Calculated properties

1. Mo2S2SeTe (Pm): rVV10 cell volume V 127.8 Å³, number of formula units Z 1
2. Hf2ZrN2 (C2/m): DFT-PBEsol unit-cell volume 138.1 Å³, number of formula units Z 2
3. HfCrN2 (P-6): DFT-r2SCAN (remark: not the ground state; doubtful) unit-cell volume (Z = 3) 127.2 Å³
4. CsLuHf2O6 (P-3m1): r²SCAN+rVV10 volume of the conventional unit cell (Z = 1) 136.3 Å³, volume per atom 13.63 Å³
5. In3Al2As4Bi (R3m): DFT-PBE unit-cell volume (hexagonal axes) 867.4 Å³, number of atoms in the cell 30, volume per atom 28.91 Å³
6. antifluorite Li2S (Fm-3m): DFT-PBEsol (remark: doubtful) unit cell volume (12 atoms) 180.8 Å³
7. C10H7ClO (Pna21): r²SCAN+rVV10 cell volume 762.3 Å³, number of formula units Z 4, volume per atom 10.03 Å³
8. Sc4IrPd2Sn (R-3m): DFT-r2SCAN unit cell volume (hexagonal axes, Z = 3) 448.3 Å³
9. HgInIO6 (P321): HSE06+D3 unit cell volume (27 atoms) 349.9 Å³
10. FeGe3 (P-1): MACE-MPA-0 (machine-learned potential) cell volume 126.5 Å³, number of formula units Z 2, volume per atom 15.81 Å³
11. Cs2BrCl (P4/mmm): PET-MAD-S 1.6 (machine-learned potential) cell volume 151.6 Å³, number of atoms in the cell 4
12. Ca6RhCu3Zn2As6 (P-62m): DFT-HSE06 unit cell volume 372.4 Å³, number of formula units Z 1
13. MgZr3P (Pm-3m): MS1 volume of the conventional unit cell (5 atoms) 118.1 Å³, volume per atom 23.62 Å³
14. Pb2SSe (P3m1): DFT-PBE cell volume V 140.5 Å³, number of atoms in the cell 4
15. Au3VTe4 (P-43m): PET-OMAD-S+D3(BJ) (machine-learned potential) unit cell volume (Z = 1) 216.6 Å³, volume per atom 27.07 Å³
16. HfTi2Nb6P (Cmcm): DFT-r2SCAN volume of the unit cell (40 atoms) 700.0 Å³
17. barium metasilicate (BaSiO3) (Pnma): r²SCAN+rVV10 unit cell volume 289.8 Å³, number of formula units Z 4, volume per atom 14.49 Å³
18. RbKAgAs (P21/m): N12 volume of the conventional unit cell 250.7 Å³, number of formula units Z 2
19. VPtAl (P63/mmc): MACE-MPA-0 (machine-learned potential) volume of the conventional unit cell 86.77 Å³, number of atoms in the cell 6, volume per atom 14.46 Å³
20. Ti3O (R-3c): SevenNet-0 (machine-learned potential) cell volume (hexagonal axes) 332.5 Å³, number of formula units Z 6
21. antiferrodistortive strontium titanium oxide: DFT (LDA) unit-cell volume (20 atoms) 229.8 Å³
22. Pb5STe4 (C2/m): DFT-PBEsol unit cell volume 634.1 Å³, number of atoms in the cell 20
23. Ca3Ag (P-6m2): r²SCAN+D3(BJ) unit cell volume (4 atoms) 141.1 Å³
24. Li3La3Te2O12 (Ia-3d): DFT-HSE06 unit cell volume (Z = 8) 2064 Å³
25. ScGa2N3 (Cm): DFT-PBEsol unit cell volume 295.3 Å³, number of formula units Z 4
26. Li2Cr2O7 (C2/c): DFT-r2SCAN volume of the unit cell 569.8 Å³, number of formula units Z 4
27. Sc2AsN (P4/mmm): DFT-r2SCAN volume of the conventional unit cell 65.12 Å³, number of atoms in the cell 4, volume per atom 16.28 Å³
28. Ti3MoCu2 (P4/mmm): DFT-r2SCAN unit cell volume (6 atoms) 88.81 Å³
29. Ag2SiP2 (I-42d): DFT-r2SCAN unit cell volume (Z = 4) 367.0 Å³, volume per atom 18.35 Å³
30. Sr2CaBN3 (P4/mmm): DFT-r2SCAN cell volume 115.7 Å³, number of atoms in the cell 7
31. Ir2TiGa (Fm-3m): PET-MAD-S 1.6 (machine-learned potential) volume of the unit cell 230.4 Å³, number of atoms in the cell 16, volume per atom 14.40 Å³
32. triclinic ruthenium tetraphosphide: DFT-PBE cell volume 236.7 Å³, number of formula units Z 3